First-principles data

La4Cu4As3P (space group Imm2) was studied in PET-OMat-S (machine-learned potential), where its cell volume equals 509.5 Å³ and its number of atoms in the cell equals 24. Ag<sub>8</sub>InSn<sub>3</sub> (space group #44) was studied in SevenNet-0 (machine-learned potential), where its unit-cell volume (24 atoms) equals 486.4 Å³. Within r2SCAN meta-GGA, α-hafnium is found to have a cell volume V (2 atoms) of 44.42 Å³. Within SevenNet-0 (machine-learned potential), CaZnSi<sub>2</sub>N<sub>4</sub> (space group #82) is found to have a unit cell volume (16 atoms) of 185.0 Å³ and a volume per atom of 11.56 Å³. Sc<sub>4</sub>CSb<sub>2</sub> (space group #139) was studied in r2SCAN meta-GGA, where its unit-cell volume (Z = 2) equals 293.0 Å³. ScZrNi4Ga2 (space group P-6m2) was studied in r2SCAN meta-GGA, where its unit cell volume (8 atoms) equals 114.5 Å³. GaNb<sub>2</sub>S<sub>4</sub> (space group #44) was studied in r2SCAN meta-GGA, where its cell volume V equals 290.6 Å³, its number of atoms in the cell equals 14 and its volume per atom equals 20.76 Å³. Within PET-OMat-S+D3(BJ) (machine-learned potential), Hf<sub>2</sub>ZrS<sub>4</sub>Se<sub>2</sub> (space group #8) is found to have a cell volume (Z = 2) of 407.1 Å³ and a volume per atom of 22.62 Å³. Within SevenNet-l3i5+D3(BJ) (machine-learned potential), HfSi<sub>5</sub>C<sub>6</sub> (space group #156) is found to have a unit-cell volume (Z = 1) of 133.7 Å³ and a volume per atom of 11.14 Å³. Within PBEsol+D3(BJ), PbSi2CGe2 (space group P3m1) is found to have a cell volume V (Z = 1) of 119.9 Å³ and a volume per atom of 19.98 Å³. Within r2SCAN+D3(BJ), C<sub>14</sub>H<sub>12</sub>N<sub>2</sub>O<sub>4</sub> (space group #2) is found to have a unit cell volume (Z = 1) of 293.1 Å³ and a volume per atom of 9.158 Å³. Within r2SCAN meta-GGA, Li<sub>2</sub>Hg<sub>3</sub>PbBi<sub>4</sub> (space group #123) is found to have a unit cell volume (10 atoms) of 268.5 Å³. Within MACE-MPA-0 (machine-learned potential), ZrPdIn (space group #63) is found to have a cell volume V of 236.3 Å³, a number of formula units Z of 4 and a volume per atom of 19.69 Å³. Within SevenNet-l3i5 (machine-learned potential), CsZnCdBO<sub>3</sub>Cl<sub>2</sub> (space group #146) is found to have a volume of the unit cell (hexagonal axes, Z = 3) of 708.3 Å³. BaO<sub>10</sub> (space group #123) was studied in rev-vdW-DF2, where its cell volume (11 atoms) equals 190.3 Å³. Within DFT-LDA, In4AlP4As (space group Imm2) is found to have a volume of the unit cell of 486.6 Å³, a number of formula units Z of 2 and a volume per atom of 24.33 Å³. Within r2SCAN meta-GGA, TiZnIn (space group #194) is found to have a unit cell volume of 106.0 Å³ and a number of formula units Z of 2. Within PET-OMat-S (machine-learned potential), CoRuNiGa<sub>3</sub> (space group #139) is found to have a cell volume V of 307.4 Å³ and a number of formula units Z of 4. Within r2SCAN+rVV10, TiSe<sub>2</sub>I<sub>2</sub> (space group #2) is found to have a conventional cell volume (Z = 2) of 299.9 Å³. Within GGA-PBEsol, Y<sub>4</sub>Hf<sub>3</sub>ZrP<sub>4</sub> (space group #12) is found to have a unit cell volume of 479.1 Å³ and a number of atoms in the cell of 24. Within GGA-PBEsol, silicon (Si) (space group #12) is found to have a cell volume (16 atoms) of 334.3 Å³. Within r2SCAN meta-GGA, cubic pyrochlore calcium pyrotantalate is found to have a conventional cell volume (88 atoms) of 1135 Å³ and a volume per atom of 12.90 Å³. TaMnSe<sub>5</sub> (space group #11) was studied in rVV10 (remark: not the ground state), where its conventional cell volume equals 315.0 Å³ and its number of formula units Z equals 2. SnSi3 (space group Fmm2) was studied in GFN1-xTB (tight binding), where its unit-cell volume equals 407.1 Å³ and its number of atoms in the cell equals 16.